Calculated properties

crystal, symmetry, case, theory, result
Mg2CdZnSe4, P-4m2, under biaxial strain of +1% in the (110) plane, DFT (PBEsol), lowest zone-center optical phonon frequency (negative if imaginary) 39.81 cm-1; ε∞ (isotropic average) 5.988; directionally averaged long-wavelength refractive index 2.447
AlTe, P-6m2, -, r2SCAN+rVV10, stiffness matrix element C11 76.7 GPa; stiffness matrix element C12 21.1 GPa; stiffness matrix element C13 8.7 GPa; stiffness matrix element C33 27.6 GPa; stiffness matrix element C44 8.3 GPa